Computed values

At the r²SCAN level, double perovskite IrZnLa2O6 shows a r.m.s. amplitude of vibration of lanthanum parallel to the a axis at 298 K of 0.079 Å, an rms displacement of La along the b axis at 298 K of 0.079 Å, a La c-axis RMS displacement at 298 K of 0.076 Å, a r.m.s. amplitude of vibration of zinc parallel to the a axis at 298 K of 0.079 Å, an rms displacement of Zn along the b axis at 298 K of 0.077 Å and a Zn c-axis RMS displacement at 298 K of 0.074 Å.

According to SevenNet-l3i5 (machine-learned potential), K2NaGeOF5 [I4mm] has a frequency of the lowest Γ-point optical mode (negative values denote imaginary frequencies) of 20.24 1/cm.

According to r2SCAN+rVV10 with HSE06 band edges, a film of fcc Au(100) on zircon-type ZrSiO4(110) (remark: this method failed a lab check: a barrier's change between two metals on one substrate) has an n-type Schottky barrier of 1.99 eV and a p-type Schottky barrier of 4.50 eV.

According to r²SCAN, SnFeMn2 [Imm2, #44] has an average volume per atom of 15.3 Å3/atom.

According to RPA@r2SCAN, Al5RhTi [P4/mmm, #123] has an enthalpy of formation of -0.57 eV per atom.

According to r2SCAN+rVV10, orthorhombic Nb5B6(010) on a tetragonal LuVO4(110) substrate has a minimum distance across the interface d_min of 1.99 Å and an interface dipole potential of -0.755 eV.

According to r²SCAN, Cu5Ni4 [I4/mmm, #139] has a DOS at the Fermi level of 0.59 per eV per atom.

At the r2SCAN+rVV10 level, TaAlCa2O6 [Fm-3m, #225] shows an enthalpy of formation of -3.37 eV per atom.

According to r2SCAN+rVV10, MgSr2BaO [P4/mmm, #123] has a partial DOS of Ba 5d states at E_F per eV and Ba atom of 0.88, a partial DOS of Sr 4d states at E_F per eV and Sr atom of 0.65 and a partial DOS of O 2p states at E_F per eV and O atom of 0.014.

At the SevenNet-0 (machine-learned potential) level, ordered GaP0.6Sb0.4 [R3m, #160] shows a frequency of the lowest Γ-point optical mode (negative values denote imaginary frequencies) of 27.74 1/cm.

According to WC, C15 ZrCo2 [Fd-3m] has a N(E) within ~0.2 eV of E_F of 1.264 states/eV per atom.

At the vdW-DF-cx level, α-zirconium [P63/mmc, #194] shows a bulk modulus B of 100 GPa. Experiment gives it a bulk modulus of 89.8 GPa.

According to r2SCAN+U, PuBaLiBr6 [P-31c, #163] has an unsigned on-site spin magnetic moment (Pu, w/ SOC) of 4.65 μ_B and a spin contribution to the total magnetic moment with SOC of 4.86 μB per formula unit.

At the r²SCAN level, ZnBiF5 [C2/c, #15] shows an energy above hull (E_hull) of 137 meV/atom, a cohesive energy of 3.63 eV per atom, a theoretical density of 5.37 g/cm³ and a formation energy with SOC of -2.379 eV per atom.

According to r2SCAN+rVV10, AgMg2AlTe4 [I-42m] has a barycentre of the filled part of the Te 5p band referenced to the valence band edge E_v of -2.04 eV.

At the r2SCAN+rVV10 level, PdTe2Se4 [Cmmm, #65] shows a shear modulus of 13.3 GPa, a Young's modulus E of 36.5 GPa, a Poisson's ratio ν of 0.37, a theoretical density of 5.97 g/cm³, a bulk modulus B of 46.9 GPa and an elastic anisotropy (universal index) of 3.6.

At the r²SCAN level, SrTc2F11 [I4/mcm] shows an electron DOS effective mass of 19 m_e, a N_C (300 K) of 2.1e+21 cm^-3, a separation between the lowest conduction band and the next one of the same spin of 0.02 eV, a valence-band density-of-states effective mass of 17 m_e, a 300 K effective density of valence-band states N_V of 1.8e+21 cm^-3 and a splitting between the top valence band and the next same-spin band of 0.00 eV.

According to TM, the neutral zinc self-interstitial (Zn_i) in Zn2RhLa6 [P-62m, #189] (27-atom simulation cell, with respect to the elemental phases) (remark: doubtful: it includes the strain energy of another functional's geometry) has an energy of formation of -0.56 eV.

At the r²SCAN level, Ag5Pd2La4 [P2/m, #10] shows a resistivity × MFP, worst axis of 26.5 ×10⁻¹⁶ Ω m².

At the HSE level, TaNa2CsSe3O [Cm, #8] shows an average distance from the O site to its first coordination shell of 1.788 Å.

According to r²SCAN, RhBiBa2O6 [Fm-3m, #225] has a magnetic Curie temperature of 190 K, a mean-field transition temperature T_MF of 241 K, a T_CW of 241 K and a total magnon bandwidth W_mag of 90 meV.

At the r2SCAN+rVV10 level, CsOsH2Br8 [P-1] shows an energy above hull (E_hull) of 4 meV/atom, a cohesive energy of 2.72 eV per atom, a theoretical density of 4.76 g/cm³ and a formation energy with SOC of -0.564 eV per atom.

According to r2SCAN+rVV10, RhMn3Te8 [R-3m, #166] has a relative change in magnetic moment per unit volumetric strain, (dM/M)/(dV/V) of 0.47 and a bulk modulus B of 30.8 GPa.

At the HSE level, As2Se [P-3m1] shows a computed band gap of 0.00 eV.

At the r²SCAN level, Sc2Ti6WN9 [R3m] shows a theoretical density of 6.40 g/cm³, a cohesive energy of 6.64 eV per atom and a N(E_F) of 0.30 per eV per atom.

According to r²SCAN, CoSbSe [Pmn21, #31] has an ε_2^inter(0.5 eV) of 0.08, an ε_2^inter(0.75 eV) of 1.2, an ε_2^inter(1 eV) of 3.3, an ε_2^inter(1.25 eV) of 7.8, an ε_2^inter(1.5 eV) of 17 and an ε_2^inter(2 eV) of 23.

At the r2SCAN+rVV10 level, Rb2S2 [P-62m] shows a shear modulus of 8 GPa and a Young's modulus E of 22 GPa.

According to MACE-MPA-0+D3(BJ) (machine-learned potential), ordered AlTe0.5Se0.5 [R3m, #160] has a frequency of the lowest Γ-point optical mode (negative values denote imaginary frequencies) of 59.20 1/cm.

According to r²SCAN, Ba3Sr3AuZn2 [Imm2] has an average Bader volume of Ba of 37.1 Å3, an average Bader volume of Sr of 27.9 Å3, an average Bader volume of Au of 57.2 Å3 and an average Bader volume of Zn of 52.1 Å3.

According to r²SCAN, BiPd3P [Pnma, #62] has an average volume per atom of 17.5 Å3/atom.

At the r2SCAN shifted to the HSE06 gap level, NpIn2ScO8 [Cmmm, #65] shows a computed E_onset − E_g of 0.28 eV, an optical absorption edge at 10 μm⁻¹ (direct transitions only) of 3.39 eV, an α_dir(589 nm) of 0.00 per μm and an ideal solar cell efficiency η (thickness L = 0.5 μm, direct absorption) of 10.7 %.

At the r²SCAN level, Ru-99 Mossbauer data on IrRu11Ba20O48 [Pm, #6] shows a site-averaged isomer shift δ_IS (rel. to Ru metal) of -0.01 mm/s.